Within r2SCAN meta-GGA, tetragonal Ba2PtZn7 (P-4m2) is found to have a minimum platinum–zinc bond distance d_min of 2.57 Å, a shortest Zn–Zn distance of 2.57 Å and a minimum barium–zinc bond distance d_min of 3.44 Å.
orthorhombic CaAg2Sn (Pmmn) was studied in r2SCAN meta-GGA, where its shortest Ag–Ag distance equals 2.88 Å, its minimum silver–tin bond distance d_min equals 2.90 Å and its minimum calcium–silver bond distance d_min equals 3.17 Å.
orthorhombic RbFeS2 (Immm) was studied in r²SCAN+rVV10, where its minimum iron–sulfur bond distance d_min equals 2.21 Å and its minimum rubidium–sulfur bond distance d_min equals 3.30 Å.
Within r2SCAN meta-GGA, orthorhombic WPt2 (Cmcm) is found to have a shortest Pt–Pt distance of 2.73 Å and a minimum tungsten–platinum bond distance d_min of 2.74 Å.
Within r2SCAN meta-GGA, A15 Nb3Sb is found to have a shortest Nb–Nb distance of 2.64 Å and a minimum niobium–antimony bond distance d_min of 2.95 Å.
monoclinic RbTlSnS2 (C2/m) was studied in r²SCAN+rVV10, where its minimum tin–sulfur bond distance d_min equals 2.50 Å, its minimum thallium–sulfur bond distance d_min equals 2.88 Å and its minimum rubidium–sulfur bond distance d_min equals 3.29 Å.
Mn3Pd4Ag (Pmmm) was studied in r2SCAN meta-GGA, where its minimum manganese–palladium bond distance d_min equals 2.68 Å and its minimum palladium–silver bond distance d_min equals 2.73 Å.
rhombohedral Ca3LaAl8 (R3m) was studied in r2SCAN meta-GGA, where its shortest Al–Al distance equals 2.82 Å, its minimum calcium–aluminum bond distance d_min equals 3.30 Å and its minimum lanthanum–aluminum bond distance d_min equals 3.33 Å.
beta-rubidium carbonate (Pnma) was studied in r2SCAN meta-GGA, where its minimum carbon–oxygen bond distance d_min equals 1.29 Å and its minimum rubidium–oxygen bond distance d_min equals 2.81 Å.
monoclinic Cd2As3I (C2/c) was studied in r²SCAN+rVV10, where its shortest As–As distance equals 2.42 Å, its minimum cadmium–arsenic bond distance d_min equals 2.65 Å and its minimum cadmium–iodine bond distance d_min equals 3.00 Å.
orthorhombic NaCuPuS3 (Cmcm) was studied in r2SCAN meta-GGA, where its minimum copper–sulfur bond distance d_min equals 2.27 Å, its minimum plutonium–sulfur bond distance d_min equals 2.69 Å and its minimum sodium–sulfur bond distance d_min equals 2.96 Å.
Within r²SCAN+rVV10, triclinic CaICl2 (P-1) is found to have a shortest I–I distance of 2.67 Å and a minimum calcium–chlorine bond distance d_min of 2.72 Å.
Within r2SCAN meta-GGA, monoclinic strontium metaphosphate (SrP2O6) (C2/c) is found to have a minimum phosphorus–oxygen bond distance d_min of 1.47 Å and a minimum strontium–oxygen bond distance d_min of 2.41 Å.
tetragonal AgGa3As2Se2 (P-4m2) was studied in r2SCAN meta-GGA, where its minimum gallium–arsenic bond distance d_min equals 2.44 Å, its minimum gallium–selenium bond distance d_min equals 2.45 Å and its minimum silver–selenium bond distance d_min equals 2.65 Å.
Within r2SCAN meta-GGA, Mn5FeCo6 (Cmmm) is found to have a minimum iron–cobalt bond distance d_min of 2.44 Å and a minimum manganese–cobalt bond distance d_min of 2.45 Å.
orthorhombic TiIr3Ga2 (Cmmm) was studied in r2SCAN meta-GGA, where its minimum iridium–gallium bond distance d_min equals 2.62 Å and its minimum titanium–iridium bond distance d_min equals 2.63 Å.
Within r²SCAN+U, orthorhombic Cu2VO4(OH) (P2_12_12_1) is found to have a minimum oxygen–hydrogen bond distance d_min of 0.97 Å, a minimum vanadium–oxygen bond distance d_min of 1.66 Å and a minimum copper–oxygen bond distance d_min of 1.88 Å.
BaSr2GaO (P4/mmm) was studied in r²SCAN+rVV10, where its minimum strontium–oxygen bond distance d_min equals 2.55 Å, its minimum barium–oxygen bond distance d_min equals 2.72 Å and its minimum barium–gallium bond distance d_min equals 3.60 Å.
Within r2SCAN meta-GGA, orthorhombic Sr2MgAu2 (Immm) is found to have a minimum magnesium–gold bond distance d_min of 2.82 Å and a minimum strontium–gold bond distance d_min of 3.29 Å.
monoclinic CsCd(SCN)3 (P2_1/c) was studied in r2SCAN meta-GGA, where its minimum carbon–nitrogen bond distance d_min equals 1.17 Å, its minimum carbon–sulfur bond distance d_min equals 1.63 Å, its minimum cadmium–nitrogen bond distance d_min equals 2.29 Å, its minimum cadmium–sulfur bond distance d_min equals 2.70 Å and its minimum cesium–nitrogen bond distance d_min equals 3.23 Å.
Within r2SCAN meta-GGA, orthorhombic Sr2Ir2Zn (Immm) is found to have a shortest Ir–Ir distance of 2.56 Å, a minimum iridium–zinc bond distance d_min of 2.61 Å and a minimum strontium–iridium bond distance d_min of 3.17 Å.
Within r2SCAN meta-GGA, tetragonal Zr2Cu2GeSiP2 (P-4m2) is found to have a minimum copper–phosphorus bond distance d_min of 2.41 Å, a minimum germanium–silicon bond distance d_min of 2.55 Å and a minimum zirconium–phosphorus bond distance d_min of 2.72 Å.
orthorhombic C2H8Br2N2Zn (Ima2) was studied in r²SCAN+rVV10, where its minimum nitrogen–hydrogen bond distance d_min equals 1.02 Å, its minimum hydrogen–carbon bond distance d_min equals 1.09 Å, its minimum nitrogen–zinc bond distance d_min equals 2.04 Å and its minimum zinc–bromine bond distance d_min equals 2.38 Å.
Within r2SCAN meta-GGA, GaAl2B28 (P1) is found to have a shortest B–B distance of 1.71 Å, a minimum aluminum–boron bond distance d_min of 2.06 Å and a minimum gallium–boron bond distance d_min of 2.14 Å.